According to HSE06, Cs$_{2}$CrSe$_{3}$ (cesium chromium selenide) (Cmcm, no. 63) has a calculated spin-resolved band gap (one channel) of 2.72 eV.

At the PBEsol level, BaN6 (P21/m) shows a calculated largest spacing between adjacent energy levels near the Fermi level of 3.822 eV and a calculated highest occupied to lowest unoccupied eigenvalue gap of 3.822 eV.

At the Tersoff (force field) level, 4H-germanium (-2.4% [11-20] uniaxial strain) shows a lowest optical phonon frequency at Γ (imaginary shown as negative) of 75.57 1/cm.

At the r²SCAN level, Hf$_{2}$Y$_{2}$O$_{5}$Se$_{2}$ (I4/mmm, no. 139) shows a calculated E$_{P}$ at the smallest direct gap of 0.98 eV.

At the r²SCAN level, Cu$_{3}$GaOs$_{4}$La$_{2}$C$_{2}$ (I4mm, no. 107) shows a mass density of 11.76 g/cm^3, an average nearest-neighbor distance of 2.287 Å, an a-axis lattice constant of 5.753 Å, a c-axis length of 11.29 Å, an average distance d$_{avg}$ from Ga to the 5 nearest atoms of 2.537 Å and an average distance d$_{avg}$ from Cu to the 5 nearest atoms of 2.569 Å.

At the r2SCAN + spin-orbit coupling level, BaHgSn intermetallic (P6$_{3}$/mmc, no. 194) (remark: The undoped crystal's own electrons and holes change the coefficient by 10 μV/K or more up to 10²⁰ per cm³ at 300 K, up to 10²⁰ at 600 K and up to 10²⁰ at 900 K, and the second set's often at heavier doping and lower temperature too. Those values, of which some even have their sign reversed, hang on the overlap, and on giving electrons and holes the same relaxation time. r2SCAN can close a real gap) shows a number density of carriers of each sign without doping at 300 K of 5.8e+19 cm⁻³, a number density of carriers of each sign without doping at 600 K of 9.6e+19 cm⁻³ and a number density of carriers of each sign without doping at 900 K of 1.5e+20 cm⁻³.

According to r2SCAN+rVV10, Bi$_{2}$Sb$_{2}$S$_{3}$ (R-3m, no. 166) has a K$_{0}$ of 36 GPa.

According to r2SCAN+D4, CsV3Se2S (P21/m) has a mass density of 4.66 g/cm^3, an E$_{hull}$ (compound itself excluded from the hull) of 46 meV/atom and a DOS at the Fermi level of 0.24 per eV per atom.